{"formula": "PbO2", "sg": "C2/m", "case": "at 600 K", "xc": "DFT-r2SCAN", "lattice thermal conductivity along the a axis within a single 100 nm grain [W/(m·K)]": 2.4, "κL along b in a single 100 nm grain [W/(m·K)]": 5.1, "intragranular κ_lat along the c axis (grain size 100 nm) [W/(m·K)]": 2.0}
{"formula": "BaMgBiF", "sg": "P4/nmm, No. 129", "case": "300 K", "xc": "r2SCAN+rVV10", "lattice thermal conductivity along the a axis within a single 100 nm grain [W/(m·K)]": 3.0, "κL along b in a single 100 nm grain [W/(m·K)]": 3.0, "intragranular κ_lat along the c axis (grain size 100 nm) [W/(m·K)]": 1.9}
{"formula": "MgCO3", "sg": "P321, No. 150", "case": "600 K", "xc": "DFT-r2SCAN", "lattice thermal conductivity along the a axis within a single 100 nm grain [W/(m·K)]": 4.7, "κL along b in a single 100 nm grain [W/(m·K)]": 4.7, "intragranular κ_lat along the c axis (grain size 100 nm) [W/(m·K)]": 3.6}
{"formula": "NaFeGe2O6", "sg": "C2/c", "case": "at 600 K", "xc": "r2SCAN+U", "lattice thermal conductivity along the a axis within a single 100 nm grain [W/(m·K)]": 1.6, "κL along b in a single 100 nm grain [W/(m·K)]": 1.7, "intragranular κ_lat along the c axis (grain size 100 nm) [W/(m·K)]": 2.3}
{"formula": "NiAs2O6", "sg": "P-31m, No. 162", "case": "300 K", "xc": "r2SCAN+U", "lattice thermal conductivity along the a axis within a single 100 nm grain [W/(m·K)]": 15, "κL along b in a single 100 nm grain [W/(m·K)]": 15, "intragranular κ_lat along the c axis (grain size 100 nm) [W/(m·K)]": 7.9}
{"formula": "Li4TiO4", "sg": "Cmcm, No. 63", "case": "600 K", "xc": "DFT-r2SCAN", "lattice thermal conductivity along the a axis within a single 100 nm grain [W/(m·K)]": 4.2, "κL along b in a single 100 nm grain [W/(m·K)]": 3.5, "intragranular κ_lat along the c axis (grain size 100 nm) [W/(m·K)]": 4.7}
{"formula": "Ni(O2)F", "sg": "C222_1, No. 20", "case": "300 K", "xc": "r2SCAN+U", "remark": "metallic, and in good metals electrons carry most of the heat; the lattice part leaves out scattering by electrons, so may be too high", "lattice thermal conductivity along the a axis within a single 100 nm grain [W/(m·K)]": 0.99, "κL along b in a single 100 nm grain [W/(m·K)]": 2.8, "intragranular κ_lat along the c axis (grain size 100 nm) [W/(m·K)]": 1.8}
{"formula": "MgGeB2O6", "sg": "C2/c", "case": "at 300 K", "xc": "DFT-r2SCAN", "lattice thermal conductivity along the a axis within a single 100 nm grain [W/(m·K)]": 8.5, "κL along b in a single 100 nm grain [W/(m·K)]": 6.7, "intragranular κ_lat along the c axis (grain size 100 nm) [W/(m·K)]": 7.4}
{"formula": "AgMnO2", "sg": "C2/m, No. 12", "case": "600 K", "xc": "r2SCAN+U", "lattice thermal conductivity along the a axis within a single 100 nm grain [W/(m·K)]": 3.2, "κL along b in a single 100 nm grain [W/(m·K)]": 12, "intragranular κ_lat along the c axis (grain size 100 nm) [W/(m·K)]": 6.9}
{"formula": "TlSc3(BO3)4", "sg": "R32", "case": "at 600 K", "xc": "DFT-r2SCAN", "lattice thermal conductivity along the a axis within a single 100 nm grain [W/(m·K)]": 1.9, "κL along b in a single 100 nm grain [W/(m·K)]": 1.9, "intragranular κ_lat along the c axis (grain size 100 nm) [W/(m·K)]": 2.0}
{"formula": "CaB2S4", "sg": "Cccm, No. 66", "case": "600 K", "xc": "DFT-r2SCAN", "lattice thermal conductivity along the a axis within a single 100 nm grain [W/(m·K)]": 7.7, "κL along b in a single 100 nm grain [W/(m·K)]": 1.9, "intragranular κ_lat along the c axis (grain size 100 nm) [W/(m·K)]": 1.6}
{"formula": "InGaSeS2", "sg": "Cmc2_1, No. 36", "case": "600 K", "xc": "r2SCAN+rVV10", "lattice thermal conductivity along the a axis within a single 100 nm grain [W/(m·K)]": 2.3, "κL along b in a single 100 nm grain [W/(m·K)]": 0.38, "intragranular κ_lat along the c axis (grain size 100 nm) [W/(m·K)]": 1.9}
{"formula": "Al2S3", "sg": "Cc, No. 9", "case": "600 K", "xc": "DFT-r2SCAN", "lattice thermal conductivity along the a axis within a single 100 nm grain [W/(m·K)]": 3.0, "κL along b in a single 100 nm grain [W/(m·K)]": 2.3, "intragranular κ_lat along the c axis (grain size 100 nm) [W/(m·K)]": 4.0}
{"formula": "K2GeSe3", "sg": "P-1, No. 2", "case": "300 K", "xc": "r2SCAN+rVV10", "lattice thermal conductivity along the a axis within a single 100 nm grain [W/(m·K)]": 0.58, "κL along b in a single 100 nm grain [W/(m·K)]": 0.55, "intragranular κ_lat along the c axis (grain size 100 nm) [W/(m·K)]": 0.59}
{"formula": "SrMnOSe", "sg": "P2_1/m, No. 11", "case": "300 K", "xc": "DFT-r2SCAN", "lattice thermal conductivity along the a axis within a single 100 nm grain [W/(m·K)]": 1.7, "κL along b in a single 100 nm grain [W/(m·K)]": 3.4, "intragranular κ_lat along the c axis (grain size 100 nm) [W/(m·K)]": 1.9}
{"formula": "Y4O4S3", "sg": "Amm2", "case": "at 300 K", "xc": "DFT-r2SCAN", "lattice thermal conductivity along the a axis within a single 100 nm grain [W/(m·K)]": 5.5, "κL along b in a single 100 nm grain [W/(m·K)]": 7.2, "intragranular κ_lat along the c axis (grain size 100 nm) [W/(m·K)]": 2.2}
{"formula": "ZrGeTeSe3", "sg": "Cmc2_1, No. 36", "case": "300 K", "xc": "r2SCAN+rVV10", "lattice thermal conductivity along the a axis within a single 100 nm grain [W/(m·K)]": 6.4, "κL along b in a single 100 nm grain [W/(m·K)]": 0.53, "intragranular κ_lat along the c axis (grain size 100 nm) [W/(m·K)]": 1.8}
{"formula": "Y4SnTe4", "sg": "C2/m, No. 12", "case": "600 K", "xc": "r2SCAN+rVV10", "remark": "metallic, and in good metals electrons carry most of the heat; the lattice part leaves out scattering by electrons, so may be too high", "lattice thermal conductivity along the a axis within a single 100 nm grain [W/(m·K)]": 1.3, "κL along b in a single 100 nm grain [W/(m·K)]": 2.2, "intragranular κ_lat along the c axis (grain size 100 nm) [W/(m·K)]": 1.4}
{"formula": "SrBi6O4(PO4)4", "sg": "P-1, No. 2", "case": "300 K", "xc": "DFT-r2SCAN", "lattice thermal conductivity along the a axis within a single 100 nm grain [W/(m·K)]": 1.1, "κL along b in a single 100 nm grain [W/(m·K)]": 0.90, "intragranular κ_lat along the c axis (grain size 100 nm) [W/(m·K)]": 0.95}
{"formula": "La3MoO6", "sg": "R-3, No. 148", "case": "600 K", "xc": "r2SCAN+U", "lattice thermal conductivity along the a axis within a single 100 nm grain [W/(m·K)]": 2.7, "κL along b in a single 100 nm grain [W/(m·K)]": 2.7, "intragranular κ_lat along the c axis (grain size 100 nm) [W/(m·K)]": 1.9}
{"formula": "Sr3Al2MoO9", "sg": "P-3m1, No. 164", "case": "300 K", "xc": "DFT-r2SCAN", "lattice thermal conductivity along the a axis within a single 100 nm grain [W/(m·K)]": 6.4, "κL along b in a single 100 nm grain [W/(m·K)]": 6.4, "intragranular κ_lat along the c axis (grain size 100 nm) [W/(m·K)]": 6.1}
{"formula": "Ba3FeSbO7", "sg": "I4mm", "case": "at 600 K", "xc": "r2SCAN+U", "lattice thermal conductivity along the a axis within a single 100 nm grain [W/(m·K)]": 2.8, "κL along b in a single 100 nm grain [W/(m·K)]": 2.8, "intragranular κ_lat along the c axis (grain size 100 nm) [W/(m·K)]": 0.90}
{"formula": "ordered Cs0.25Na0.75Li3GeO4", "sg": "I4/m, No. 87", "case": "300 K", "xc": "DFT-r2SCAN", "lattice thermal conductivity along the a axis within a single 100 nm grain [W/(m·K)]": 1.1, "κL along b in a single 100 nm grain [W/(m·K)]": 1.1, "intragranular κ_lat along the c axis (grain size 100 nm) [W/(m·K)]": 1.5}
{"formula": "alpha-alane (AlH3)", "case": "600 K", "xc": "DFT-r2SCAN", "lattice thermal conductivity along the a axis within a single 100 nm grain [W/(m·K)]": 19, "κL along b in a single 100 nm grain [W/(m·K)]": 19, "intragranular κ_lat along the c axis (grain size 100 nm) [W/(m·K)]": 26}
{"formula": "PtGaTaO6", "sg": "P4_2nm, No. 102", "case": "300 K", "xc": "DFT-r2SCAN", "lattice thermal conductivity along the a axis within a single 100 nm grain [W/(m·K)]": 8.0, "κL along b in a single 100 nm grain [W/(m·K)]": 8.0, "intragranular κ_lat along the c axis (grain size 100 nm) [W/(m·K)]": 7.0}
{"formula": "zircon ThGeO4", "case": "300 K", "xc": "DFT-r2SCAN", "lattice thermal conductivity along the a axis within a single 100 nm grain [W/(m·K)]": 6.5, "κL along b in a single 100 nm grain [W/(m·K)]": 6.5, "intragranular κ_lat along the c axis (grain size 100 nm) [W/(m·K)]": 6.9}
{"formula": "Ca4VF10", "sg": "C2/m, No. 12", "case": "300 K", "xc": "r2SCAN+U", "lattice thermal conductivity along the a axis within a single 100 nm grain [W/(m·K)]": 3.1, "κL along b in a single 100 nm grain [W/(m·K)]": 3.5, "intragranular κ_lat along the c axis (grain size 100 nm) [W/(m·K)]": 3.8}
{"formula": "Li7NbO6", "sg": "R3, No. 146", "case": "300 K", "xc": "DFT-r2SCAN", "lattice thermal conductivity along the a axis within a single 100 nm grain [W/(m·K)]": 2.7, "κL along b in a single 100 nm grain [W/(m·K)]": 2.7, "intragranular κ_lat along the c axis (grain size 100 nm) [W/(m·K)]": 3.8}
{"formula": "Y5Ru2O12", "sg": "C2/m", "case": "at 300 K", "xc": "DFT-r2SCAN", "lattice thermal conductivity along the a axis within a single 100 nm grain [W/(m·K)]": 5.2, "κL along b in a single 100 nm grain [W/(m·K)]": 8.3, "intragranular κ_lat along the c axis (grain size 100 nm) [W/(m·K)]": 4.5}
{"formula": "TeSe", "sg": "P1, No. 1", "case": "600 K", "xc": "r2SCAN+rVV10", "lattice thermal conductivity along the a axis within a single 100 nm grain [W/(m·K)]": 0.58, "κL along b in a single 100 nm grain [W/(m·K)]": 0.51, "intragranular κ_lat along the c axis (grain size 100 nm) [W/(m·K)]": 1.1}
{"formula": "ordered Rb0.5Na3.5CoO3", "sg": "C2/m, No. 12", "case": "300 K", "xc": "r2SCAN+U", "lattice thermal conductivity along the a axis within a single 100 nm grain [W/(m·K)]": 1.2, "κL along b in a single 100 nm grain [W/(m·K)]": 1.6, "intragranular κ_lat along the c axis (grain size 100 nm) [W/(m·K)]": 1.2}
{"formula": "Ca5FeSi6O18", "sg": "P-1, No. 2", "case": "600 K", "xc": "r2SCAN+U", "lattice thermal conductivity along the a axis within a single 100 nm grain [W/(m·K)]": 2.7, "κL along b in a single 100 nm grain [W/(m·K)]": 1.6, "intragranular κ_lat along the c axis (grain size 100 nm) [W/(m·K)]": 1.8}